| compound | space group | functional | result | expt. |
|---|---|---|---|---|
| RaLaCoIrO6 | P1 | HSE06 | sizes of the largest moments within atomic spheres (Co) 2.62 μB; sizes of the largest moments within atomic spheres (Ir) 0.86 μB; sizes of the largest moments within atomic spheres (O) 0.16 μB | - |
| K2NiF4 | I4/mmm | HSE06 | sizes of the largest moments within atomic spheres (Ni) 1.75 μB | ordered moment = 2 μB (K2NiF4 type, for Ni) |
| monoclinic Fe2SnI8 | C2/m | HSE06 | sizes of the largest moments within atomic spheres (Fe) 3.85 μB; sizes of the largest moments within atomic spheres (I) 0.15 μB | - |
| AcUZrO6 | P-31c | HSE06 | sizes of the largest moments within atomic spheres (U) 0.88 μB | - |
| triclinic KLi2SiF8 | P-1 | HSE06 | sizes of the largest moments within atomic spheres (F) 0.48 μB | - |